DFT results

MoCr<sub>2</sub>YO<sub>6</sub> (R3) by HSE06 => calculated least direct gap 3.55 eV
Cu<sub>2</sub>NaAsS<sub>4</sub> (I-42m) by HSE06 => calculated least direct gap 2.00 eV, calculated band gap with spin-orbit coupling 1.96 eV
Cd<sub>3</sub>HgS<sub>4</sub> (P-43m) by GW (G0W0 from r²SCAN) => calculated least direct gap 1.77 eV, quasiparticle weight at valence top 0.76, quasiparticle weight at conduction bottom 0.80, calculated band gap with spin-orbit coupling 1.77 eV, calculated least direct gap with spin-orbit coupling 1.77 eV
hexagonal Na<sub>3</sub>Sb (P6<sub>3</sub>/mmc) by PBEsol => calculated least direct gap 0.42 eV; vs measured: band gap = 1.1 eV (hexagonal, n-type photocathode)
C<sub>11</sub>H<sub>20</sub>Cl<sub>3</sub>GaN<sub>2</sub> (P-1) by HSE06 => calculated least direct gap 5.28 eV, calculated band gap with spin-orbit coupling 5.22 eV
ZnSeO<sub>4</sub>·H<sub>2</sub>O (C2/c) by r2SCAN => calculated least direct gap 3.68 eV
Hg<sub>2</sub>AgBS<sub>4</sub> (Pmn2<sub>1</sub>) by GW (G0W0 from r²SCAN) => calculated least direct gap 1.64 eV, quasiparticle weight at valence top 0.75, quasiparticle weight at conduction bottom 0.78, calculated band gap with spin-orbit coupling 1.63 eV, calculated least direct gap with spin-orbit coupling 1.63 eV
VNbSr<sub>4</sub>O<sub>8</sub> (Cmmm) by HSE06 => calculated least direct gap 2.50 eV